Calculated properties

At the r2SCAN+rVV10 and HSE06 level, AgVP₂Se₆ (space group #1) (remark: signs depend on the cell's orientation) shows a piezoelectric stress constant (e21) of -0.16 C/m2, a piezoelectric stress constant (e22) of 0.11 C/m2, a piezoelectric stress constant (e23) of 0.02 C/m2, a piezoelectric stress constant (e24) of 0.01 C/m2, a piezoelectric stress constant (e25) of -0.01 C/m2 and a piezoelectric stress constant (e26) of 0.01 C/m2.
According to r2SCAN+U and HSE06, melilite-type Ba₂FeGe₂O₇ (remark: signs depend on the cell's orientation) has a piezoelectric stress constant (e14) of 0.13 C/m2 and a piezoelectric stress constant (e36) of -0.07 C/m2.
According to r2SCAN+rVV10 and r2SCAN, Ba₂SrBi₂ (space group #36) (remark: signs depend on the cell's orientation) has a piezoelectric stress constant (e15) of 0.20 C/m2, a piezoelectric stress constant (e24) of -0.02 C/m2, a piezoelectric stress constant (e31) of 0.31 C/m2, a piezoelectric stress constant (e32) of -0.24 C/m2 and a piezoelectric stress constant (e33) of 0.38 C/m2.
At the r2SCAN+U and HSE06 level, Ba2VSi2O8 (space group P4bm) (remark: signs depend on the cell's orientation) shows a piezoelectric stress constant (e15) of 0.71 C/m2, a piezoelectric stress constant (e31) of 0.15 C/m2 and a piezoelectric stress constant (e33) of 0.71 C/m2.
At the r2SCAN+rVV10 and r2SCAN level, ordered ZnTe₀.₇₅Se₀.₂₅ (space group #215) (remark: signs depend on the cell's orientation) shows a piezoelectric stress constant (e14) of 0.05 C/m2.
At the r2SCAN+U+rVV10 and HSE06 level, Fe₃(SO₄)₂(OH)₅·2H₂O (space group #1) (remark: signs depend on the cell's orientation) shows a piezoelectric stress constant (e31) of 0.08 C/m2, a piezoelectric stress constant (e32) of 0.11 C/m2, a piezoelectric stress constant (e33) of 0.27 C/m2, a piezoelectric stress constant (e34) of 0.01 C/m2, a piezoelectric stress constant (e35) of 0.16 C/m2 and a piezoelectric stress constant (e36) of -0.03 C/m2.
At the DFT-r2SCAN level, ScAs3O9 (space group Cc) (remark: signs depend on the cell's orientation) shows a piezoelectric stress constant (e11) of 0.06 C/m2, a piezoelectric stress constant (e12) of 0.18 C/m2, a piezoelectric stress constant (e13) of 0.08 C/m2, a piezoelectric stress constant (e15) of 0.00 C/m2, a piezoelectric stress constant (e24) of -0.19 C/m2 and a piezoelectric stress constant (e26) of -0.02 C/m2.
At the r2SCAN+U and HSE06 level, CoTiV₄O₁₂ (space group #5) (remark: signs depend on the cell's orientation) shows a piezoelectric stress constant (e14) of -0.10 C/m2, a piezoelectric stress constant (e16) of -0.44 C/m2, a piezoelectric stress constant (e21) of -0.90 C/m2, a piezoelectric stress constant (e22) of -0.26 C/m2, a piezoelectric stress constant (e23) of 0.22 C/m2 and a piezoelectric stress constant (e25) of 0.26 C/m2.
According to DFT-r2SCAN, molybdenum(VI) oxide (MoO₃) (space group #7) (remark: signs depend on the cell's orientation) has a piezoelectric stress constant (e11) of -1.94 C/m2, a piezoelectric stress constant (e12) of -1.07 C/m2, a piezoelectric stress constant (e13) of 2.24 C/m2, a piezoelectric stress constant (e15) of -0.06 C/m2, a piezoelectric stress constant (e24) of -0.17 C/m2 and a piezoelectric stress constant (e26) of -3.77 C/m2.
At the DFT-r2SCAN level, PtAsP (space group #198) (remark: signs depend on the cell's orientation) shows a piezoelectric stress constant (e14) of 0.00 C/m2.
According to r2SCAN+U and HSE06, SrMoF₇ (space group #4) (remark: signs depend on the cell's orientation) has a piezoelectric stress constant (e34) of 0.08 C/m2 and a piezoelectric stress constant (e36) of -0.06 C/m2.
At the r2SCAN+U and HSE06 level, Ba6Mn5O15 (space group R32) (remark: signs depend on the cell's orientation) shows a piezoelectric stress constant (e11) of 0.25 C/m2 and a piezoelectric stress constant (e14) of 0.02 C/m2.
According to DFT-r2SCAN, Ag2SiS3 (space group Cc) (remark: signs depend on the cell's orientation) has a piezoelectric stress constant (e11) of -0.32 C/m2, a piezoelectric stress constant (e12) of 0.27 C/m2, a piezoelectric stress constant (e13) of 0.17 C/m2, a piezoelectric stress constant (e15) of -0.14 C/m2, a piezoelectric stress constant (e24) of -0.27 C/m2 and a piezoelectric stress constant (e26) of 0.33 C/m2.
According to r2SCAN+U and HSE06, CaCo₃(CO₃)₄ (space group #1) (remark: signs depend on the cell's orientation) has a piezoelectric stress constant (e31) of 0.01 C/m2, a piezoelectric stress constant (e32) of -0.09 C/m2, a piezoelectric stress constant (e33) of -0.14 C/m2, a piezoelectric stress constant (e34) of 0.20 C/m2, a piezoelectric stress constant (e35) of -0.13 C/m2 and a piezoelectric stress constant (e36) of -0.03 C/m2.
At the DFT-r2SCAN level, ordered Ga₀.₇₅Al₀.₂₅N (space group #8) (remark: signs depend on the cell's orientation) shows a piezoelectric stress constant (e31) of 0.50 C/m2, a piezoelectric stress constant (e32) of -0.24 C/m2, a piezoelectric stress constant (e33) of -0.28 C/m2 and a piezoelectric stress constant (e35) of 0.10 C/m2.
According to DFT-r2SCAN, zinc borate phosphate (Zn₃(BO₃)(PO₄)) (space group #8) (remark: signs depend on the cell's orientation) has a piezoelectric stress constant (e31) of -0.63 C/m2, a piezoelectric stress constant (e32) of -0.20 C/m2, a piezoelectric stress constant (e33) of 0.15 C/m2 and a piezoelectric stress constant (e35) of 0.21 C/m2.
According to DFT-r2SCAN, defect chalcopyrite zinc thiogallate (space group #82) (remark: signs depend on the cell's orientation) has a piezoelectric stress constant (e14) of 0.11 C/m2, a piezoelectric stress constant (e15) of 0.01 C/m2, a piezoelectric stress constant (e31) of 0.00 C/m2 and a piezoelectric stress constant (e36) of 0.15 C/m2.
According to r2SCAN+rVV10 and r2SCAN, Ag6TaNbS8 (space group P-4m2) (remark: signs depend on the cell's orientation) has a piezoelectric stress constant (e15) of -0.03 C/m2 and a piezoelectric stress constant (e31) of -0.03 C/m2.
At the DFT-r2SCAN level, CuAu-ordered Ga₀.₅Al₀.₅As (space group #115) (remark: signs depend on the cell's orientation) shows a piezoelectric stress constant (e15) of 0.15 C/m2 and a piezoelectric stress constant (e31) of 0.14 C/m2.
According to DFT-r2SCAN, chalcopyrite AgGaSe2 (space group I-42d) (remark: signs depend on the cell's orientation) has a piezoelectric stress constant (e14) of 0.27 C/m2 and a piezoelectric stress constant (e36) of 0.00 C/m2.
At the r2SCAN+U and PBEsol+U level, Ni₂GaS₃ (space group #9) (remark: signs depend on the cell's orientation) shows a piezoelectric stress constant (e31) of 0.12 C/m2, a piezoelectric stress constant (e32) of 0.06 C/m2, a piezoelectric stress constant (e33) of 0.23 C/m2 and a piezoelectric stress constant (e35) of -0.01 C/m2.
According to r2SCAN+U and HSE06, NiGeO₂ (space group #1) (remark: signs depend on the cell's orientation) has a piezoelectric stress constant (e21) of -0.16 C/m2, a piezoelectric stress constant (e22) of -1.44 C/m2, a piezoelectric stress constant (e23) of -1.39 C/m2, a piezoelectric stress constant (e24) of -0.50 C/m2, a piezoelectric stress constant (e25) of -0.55 C/m2 and a piezoelectric stress constant (e26) of 0.01 C/m2.
At the r2SCAN and HSE06 level, manganese selenide (MnSe) (space group #186) (remark: signs depend on the cell's orientation) shows a piezoelectric stress constant (e15) of -0.07 C/m2, a piezoelectric stress constant (e31) of -0.13 C/m2 and a piezoelectric stress constant (e33) of 0.20 C/m2.
According to r2SCAN+U and HSE06, SnV₃O₈ (space group #8) (remark: signs depend on the cell's orientation) has a piezoelectric stress constant (e11) of 0.58 C/m2, a piezoelectric stress constant (e12) of 0.10 C/m2, a piezoelectric stress constant (e13) of -0.11 C/m2, a piezoelectric stress constant (e15) of -0.16 C/m2, a piezoelectric stress constant (e24) of 0.34 C/m2 and a piezoelectric stress constant (e26) of 1.33 C/m2.
At the PBEsol+U level, LaRhSbO₆ (space group #149) (remark: signs depend on the cell's orientation) shows a piezoelectric stress constant (e14) of 0.10 C/m2 and a piezoelectric stress constant (e22) of -0.33 C/m2.
At the DFT-r2SCAN level, SrHfSi₃O₉ (space group #188) (remark: signs depend on the cell's orientation) shows a piezoelectric stress constant (e22) of 0.09 C/m2.
At the r2SCAN+rVV10 and r2SCAN level, ordered Ga₀.₈Al₀.₂Sb (space group #160) (remark: signs depend on the cell's orientation) shows a piezoelectric stress constant (e15) of 0.11 C/m2, a piezoelectric stress constant (e22) of 0.16 C/m2, a piezoelectric stress constant (e31) of 0.10 C/m2 and a piezoelectric stress constant (e33) of -0.21 C/m2.
According to r2SCAN+rVV10 and r2SCAN, ordered Hg₀.₅Cd₀.₅Te (space group #8) (remark: signs depend on the cell's orientation) has a piezoelectric stress constant (e11) of 0.01 C/m2, a piezoelectric stress constant (e12) of -0.12 C/m2, a piezoelectric stress constant (e13) of -0.03 C/m2, a piezoelectric stress constant (e15) of 0.09 C/m2, a piezoelectric stress constant (e24) of -0.03 C/m2 and a piezoelectric stress constant (e26) of -0.08 C/m2.
At the r2SCAN and HSE06 level, CaYO2(O2) (space group Cm) (remark: signs depend on the cell's orientation) shows a piezoelectric stress constant (e11) of -0.01 C/m2, a piezoelectric stress constant (e12) of -0.02 C/m2, a piezoelectric stress constant (e13) of 0.13 C/m2, a piezoelectric stress constant (e15) of 0.21 C/m2, a piezoelectric stress constant (e24) of 0.10 C/m2 and a piezoelectric stress constant (e26) of 0.03 C/m2.
According to DFT-r2SCAN, BaAgB3S6 (space group Cc) (remark: signs depend on the cell's orientation) has a piezoelectric stress constant (e11) of 0.08 C/m2, a piezoelectric stress constant (e12) of -0.17 C/m2, a piezoelectric stress constant (e13) of -0.01 C/m2, a piezoelectric stress constant (e15) of -0.01 C/m2, a piezoelectric stress constant (e24) of 0.01 C/m2 and a piezoelectric stress constant (e26) of -0.09 C/m2.
According to DFT-r2SCAN, Li₂SO₄·H₂O (space group #4) (remark: signs depend on the cell's orientation) has a piezoelectric stress constant (e14) of -0.06 C/m2, a piezoelectric stress constant (e16) of 0.02 C/m2, a piezoelectric stress constant (e21) of -0.26 C/m2, a piezoelectric stress constant (e22) of -0.81 C/m2, a piezoelectric stress constant (e23) of -0.19 C/m2 and a piezoelectric stress constant (e25) of 0.00 C/m2.
At the r2SCAN+rVV10 and r2SCAN level, CdZn₄Te₄S (space group #44) (remark: signs depend on the cell's orientation) shows a piezoelectric stress constant (e15) of -0.02 C/m2, a piezoelectric stress constant (e24) of 0.03 C/m2, a piezoelectric stress constant (e31) of 0.00 C/m2, a piezoelectric stress constant (e32) of 0.03 C/m2 and a piezoelectric stress constant (e33) of 0.03 C/m2.